compound & space group & theory & result \\
\hline
Na6H5F & C2/m & DFT (r2SCAN) & mean Bader basin volume (Na) 9.4 Å³; mean Bader basin volume (H) 17.3 Å³; mean Bader basin volume (F) 17.9 Å³ \\
tetragonal ordered AuIn₁.₅Ga₀.₅ & P-4m2, #115 & DFT (r2SCAN) & mean Bader basin volume (Au) 26.1 Å³; mean Bader basin volume (In) 21.5 Å³; mean Bader basin volume (Ga) 18.8 Å³ \\
Pr3NS3 & Pnma & DFT (r2SCAN) & mean Bader basin volume (Pr) 20.0 Å³; mean Bader basin volume (N) 16.6 Å³; mean Bader basin volume (S) 30.1 Å³ \\
trigonal IrRuAlO₆ & P-31c, #163 & DFT (r2SCAN) & mean Bader basin volume (Al) 3.1 Å³; mean Bader basin volume (Ru) 10.3 Å³; mean Bader basin volume (Ir) 11.5 Å³; mean Bader basin volume (O) 10.5 Å³ \\
tetragonal Pt₂MoMg & P4/mmm, #123 & DFT (r2SCAN) & mean Bader basin volume (Mg) 5.3 Å³; mean Bader basin volume (Mo) 13.0 Å³; mean Bader basin volume (Pt) 21.5 Å³ \\
Sc6Ag5In & Cmmm & DFT (r2SCAN) & mean Bader basin volume (Sc) 12.3 Å³; mean Bader basin volume (Ag) 28.0 Å³; mean Bader basin volume (In) 30.5 Å³ \\
hexagonal CdPdSm & P-62m, #189 & DFT (r2SCAN) & mean Bader basin volume (Sm) 19.6 Å³; mean Bader basin volume (Pd) 24.6 Å³; mean Bader basin volume (Cd) 22.6 Å³ \\
C13H10F2N2O3 & P-1 & r2SCAN+rVV10 & mean Bader basin volume (C) 9.1 Å³; mean Bader basin volume (H) 5.0 Å³; mean Bader basin volume (O) 18.1 Å³; mean Bader basin volume (N) 15.2 Å³; mean Bader basin volume (F) 16.2 Å³ \\
tetragonal Zn₅Ca₂Ge₃ & P-4m2, #115 & DFT (r2SCAN) & mean Bader basin volume (Ca) 14.7 Å³; mean Bader basin volume (Zn) 18.8 Å³; mean Bader basin volume (Ge) 23.3 Å³ \\
rhombohedral GaRh₂La & R-3m, #166 & DFT (r2SCAN) & mean Bader basin volume (La) 21.5 Å³; mean Bader basin volume (Rh) 20.8 Å³; mean Bader basin volume (Ga) 15.4 Å³ \\
orthorhombic Rh₄La₃Sb₄ & Immm, #71 & DFT (r2SCAN) & mean Bader basin volume (La) 22.5 Å³; mean Bader basin volume (Rh) 22.5 Å³; mean Bader basin volume (Sb) 25.4 Å³ \\
orthorhombic Sr₂CuO₃ (distrontium copper trioxide) & Immm, #71 & DFT (r2SCAN) & mean Bader basin volume (Sr) 16.2 Å³; mean Bader basin volume (Cu) 12.1 Å³; mean Bader basin volume (O) 14.1 Å³ \\
tetragonal AlTcGe & I4mm, #107 & DFT (r2SCAN) & mean Bader basin volume (Tc) 20.5 Å³; mean Bader basin volume (Al) 5.9 Å³; mean Bader basin volume (Ge) 15.9 Å³ \\
monoclinic PbFrSb & C2/m, #12 & r2SCAN+rVV10 & mean Bader basin volume (Fr) 44.8 Å³; mean Bader basin volume (Pb) 37.9 Å³; mean Bader basin volume (Sb) 46.0 Å³ \\
orthorhombic GaPdSm & Pnma, #62 & DFT (r2SCAN) & mean Bader basin volume (Sm) 18.9 Å³; mean Bader basin volume (Pd) 23.5 Å³; mean Bader basin volume (Ga) 18.5 Å³ \\
monoclinic ZrBaSi₂O₇ & C2, #5 & DFT (r2SCAN) & mean Bader basin volume (Ba) 22.8 Å³; mean Bader basin volume (Zr) 10.6 Å³; mean Bader basin volume (Si) 2.9 Å³; mean Bader basin volume (O) 15.6 Å³ \\
trigonal Nb₃SeI₆Cl & P3m1, #156 & r2SCAN+rVV10 & mean Bader basin volume (Nb) 15.3 Å³; mean Bader basin volume (Se) 28.3 Å³; mean Bader basin volume (I) 38.5 Å³; mean Bader basin volume (Cl) 28.6 Å³ \\
triclinic Mn₃OCl₅ & P-1, #2 & r2SCAN+U+rVV10 & mean Bader basin volume (Mn) 10.6 Å³; mean Bader basin volume (O) 16.1 Å³; mean Bader basin volume (Cl) 27.5 Å³ \\
Na4LaSc3Se8 & R-3m & DFT (r2SCAN) & mean Bader basin volume (Na) 9.7 Å³; mean Bader basin volume (La) 20.8 Å³; mean Bader basin volume (Sc) 11.1 Å³; mean Bader basin volume (Se) 37.3 Å³ \\
tetragonal Cu₂PdNi & P4/mmm, #123 & DFT (r2SCAN) & mean Bader basin volume (Ni) 11.2 Å³; mean Bader basin volume (Pd) 15.4 Å³; mean Bader basin volume (Cu) 10.9 Å³ \\
orthorhombic PtNi₈Ge₂ & Immm, #71 & DFT (r2SCAN) & mean Bader basin volume (Ni) 11.0 Å³; mean Bader basin volume (Pt) 16.6 Å³; mean Bader basin volume (Ge) 12.8 Å³ \\
Tl8Br4Cl3F & C2/m & r2SCAN+rVV10 & mean Bader basin volume (Tl) 31.7 Å³; mean Bader basin volume (Br) 38.8 Å³; mean Bader basin volume (Cl) 31.1 Å³; mean Bader basin volume (F) 17.0 Å³ \\
orthorhombic BiCaBa₂O₅ & Cmc2₁, #36 & DFT (r2SCAN) & mean Bader basin volume (Ba) 23.9 Å³; mean Bader basin volume (Ca) 12.3 Å³; mean Bader basin volume (Bi) 17.2 Å³; mean Bader basin volume (O) 16.0 Å³ \\
NaLiF2 & R-3m & DFT (r2SCAN) & mean Bader basin volume (Na) 7.3 Å³; mean Bader basin volume (Li) 3.0 Å³; mean Bader basin volume (F) 14.8 Å³ \\